Calculated properties

formula & space group & functional & remark & magnetic moment per formula unit [μB] \\
\hline
orthorhombic C₄ErSc & #47 & PBEsol & another spin order may be lower & 2.40 \\
orthorhombic MoPRh & #62 & r2SCAN & - & 0.00 \\
Ba2ZnN2 & I4/mmm & B3LYP & - & 0.00 \\
trigonal MgSeTeZn & #156 & HSE06 & - & 0.00 \\
ScAl2Si2 & P-3m1 & PBEsol & - & 0.00 \\
orthorhombic CKNS & - & r2SCAN & - & 0.00 \\
orthorhombic AlMgOP & #44 & r2SCAN+rVV10 & - & 0.00 \\
monoclinic FePt₄ & #12 & r2SCAN & another spin order may be lower & 4.03 \\
tetragonal AuOScY₂ & #123 & r2SCAN & - & 0.28 \\
triclinic As₂Cl₄Te₁₀ & #1 & r2SCAN+D4 & - & 0.00 \\
hexagonal B₂CeOs₃ & #191 & PBE & - & 0.00 \\
monoclinic O₈V₃W & #10 & HSE03 & another spin order may be lower & 4.00 \\